{"formula": "SmSbTe", "sg": "#129", "xc": "r²SCAN", "remark": "4f moments left out", "net moment [μB/formula unit]": 0.00}
{"formula": "H2InFeO4", "sg": "#6", "xc": "r²SCAN", "remark": "not the ground state", "magnetic moment [μB per formula unit]": 5.00}
{"formula": "BaPdTe", "sg": "#194", "xc": "r²SCAN", "magnetic moment [μB per formula unit]": 0.00}
{"formula": "Ti7Al13", "sg": "#123", "xc": "r²SCAN", "remark": "the magnetic order is undecided", "magnetic moment per formula unit [μB]": 1.01}
{"formula": "Ba3Sr6In", "sg": "#11", "xc": "r²SCAN", "net magnetic moment [μB per formula unit]": 0.04}
{"formula": "VAu", "sg": "#129", "xc": "v2-sregTM", "remark": "other calculations of this phase find no net moment", "total spin moment [μB per formula unit]": 0.72}
{"formula": "NaCeSe2", "sg": "R-3m", "xc": "MVS", "net magnetic moment [μB per formula unit]": 1.0}
{"formula": "BiSnS2", "sg": "#166", "xc": "r²SCAN", "magnetic moment [μB per formula unit]": 0.00}
{"formula": "Y6Bi17PtO36", "sg": "#1", "xc": "r²SCAN", "remark": "the magnetic order is undecided", "net magnetic moment [μB per formula unit]": 1.00}
{"formula": "Li3MnFeO6", "sg": "#5", "xc": "r2SCAN+U", "net moment per formula unit [μB]": 0.00}
{"formula": "Cr3Ru2HgGe", "sg": "#129", "xc": "r²SCAN", "remark": "the magnetic order is undecided", "net moment [μB/formula unit]": 1.13}
{"formula": "LaCrTiO6", "sg": "#163", "xc": "r2SCAN+U", "total magnetic moment [μB per formula unit]": 1.00}